r2SCAN predicts that Mg$_{6}$AgGa$_{5}$ (Cmmm, orthorhombic) has a states at the Fermi level of 0.31 per eV per atom. r2SCAN gives Pd$_{6}$AuSb (P4/mmm, tetragonal) a states at the Fermi level of 0.69 per eV per atom. r2SCAN predicts that SrCaCuGe$_{2}$Si (Fmmm, orthorhombic) has a states at the Fermi level of 0.16 per eV per atom. r2SCAN predicts that Ni$_{9}$CuSn$_{2}$ (P4/mmm, tetragonal) has a states at the Fermi level of 0.84 per eV per atom. r2SCAN predicts that Nd$_{2}$AlGe$_{6}$ (C2/m, monoclinic) has a states at the Fermi level of 0.24 per eV per atom. r2SCAN predicts that Hf$_{2}$RhAu$_{6}$ (C2/m, monoclinic) has a states at the Fermi level of 0.35 per eV per atom. r2SCAN predicts that LaAu$_{3}$Sb$_{2}$ (P$\bar{1}$, triclinic) has a states at the Fermi level of 0.15 per eV per atom. r2SCAN gives B2 TiOs (Pm-3m) a states at the Fermi level of 0.16 per eV per atom. r2SCAN predicts that BaZn$_{3}$ (Pmmn, orthorhombic) has a states at the Fermi level of 0.58 per eV per atom. r2SCAN gives Sr$_{2}$Mg$_{15}$Zn$_{2}$ (R$\bar{3}$m, rhombohedral) a states at the Fermi level of 0.45 per eV per atom. r²SCAN+rVV10 predicts that InSnTe$_{3}$ (C2/m, monoclinic) has a states at the Fermi level of 0.27 per eV per atom. r2SCAN gives Ca$_{2}$Au$_{4}$ZnAl$_{3}$ (P$\bar{4}$m2, tetragonal) a states at the Fermi level of 0.46 per eV per atom. r2SCAN predicts that Y$_{2}$Ru$_{3}$Pd (R$\bar{3}$m, rhombohedral) has a states at the Fermi level of 0.48 per eV per atom. r2SCAN gives ordered Ta$_{0.25}$Nb$_{0.75}$V$_{2}$ (P3m1, trigonal) a states at the Fermi level of 0.85 per eV per atom. r2SCAN gives Zr$_{5}$Te$_{4}$ (I4/m, tetragonal) a states at the Fermi level of 0.62 per eV per atom. r²SCAN+rVV10 predicts that Ba$_{2}$Ag$_{4}$GeSb$_{3}$ (P$\bar{4}$m2, tetragonal) has a states at the Fermi level of 0.34 per eV per atom. r2SCAN gives Nb$_{2}$PtAu$_{2}$ (Immm, orthorhombic) a states at the Fermi level of 0.70 per eV per atom. r2SCAN gives Ti$_{4}$Nb$_{2}$In (C2/m, monoclinic) a states at the Fermi level of 0.95 per eV per atom. r2SCAN predicts that VRh8Pt2 (P-1) has a states at the Fermi level of 1.25 per eV per atom. r2SCAN gives TaRhGe (Pnma, orthorhombic) a states at the Fermi level of 0.17 per eV per atom. r2SCAN predicts that HfRh$_{6}$Ge$_{4}$ (P$\bar{6}$m2, hexagonal) has a states at the Fermi level of 0.37 per eV per atom. r2SCAN gives Sr$_{3}$Pt$_{4}$As$_{4}$ (Immm, orthorhombic) a states at the Fermi level of 0.29 per eV per atom. r2SCAN gives Ni5Ir2Ga (Fmmm) a states at the Fermi level of 1.03 per eV per atom. r²SCAN+rVV10 predicts that Hg$_{2}$NbF$_{6}$ (P$\bar{3}$1m, trigonal) has a states at the Fermi level of 0.063 per eV per atom.